First-principles data

Co₂Fe (P4/mmm, No. 123) by r2SCAN => net magnetic moment per formula unit 6.62 μB